When the calcium palladium silicide CaPdSi$_3$ (I4mm, No. 107) (spin-orbit: if heavy) is calculated with r2SCAN, the logarithmic moment ω$_{log}$ of the Eliashberg spectral function at the r2SCAN level, after any spin-orbit correction is 18.7 meV, the clean-limit λ$_L$ (r2SCAN, SOC-corrected where applicable) is 49 nm, the clean-limit coherence length (r2SCAN, with any SOC correction) is 204 nm, the relative spread of the superconducting gap over the Fermi surface (r2SCAN, with any SOC correction) is 42 % and the electron–phonon coupling constant times mean square phonon energy (r2SCAN, including any spin–orbit correction) is 372 meV².